Computed values

Within the bands' velocities (r2SCAN, with PBEsol's spin-orbit correction), TaSiAs (P4/nmm, No. 129) (spin-orbit: if heavy) is found to have a plasma energy in r2SCAN, with any correction for spin-orbit coupling of 2.23 eV.